DFT results

According to PET-OMat-S+D3(BJ) (machine-learned potential), Ba2AuAs (Immm) has a unit cell volume of 249.7 Å³ and a number of atoms in the cell of 8.
At the r2SCAN level, BaVO3 (P-3m1) shows a unit-cell volume of 313.9 Å³ and a number of formula units Z of 5.
At the PBEsol level, CuHg2GaTe2SeS (P1) shows a cell volume V of 213.0 Å³ and a number of atoms in the cell of 8.
At the PBEsol level, FeB-type MnB shows a unit-cell volume of 64.71 Å³ and a number of atoms in the cell of 8.
According to r2SCAN, SnGeTe2 (P2/m) has a volume of the conventional unit cell of 263.8 Å³ and a number of formula units Z of 2.
According to PET-MAD-S 1.6 (machine-learned potential), Cs3H2F (Cmcm) has a volume of the conventional unit cell of 722.0 Å³ and a number of formula units Z of 4.
According to r2SCAN, Sc3ZnO (Pm-3m) has a unit cell volume (5 atoms) of 82.09 Å³.
According to optB88-vdW, ScGaSe2Te (R3m) has a volume of the unit cell (hexagonal axes, 15 atoms) of 387.3 Å³.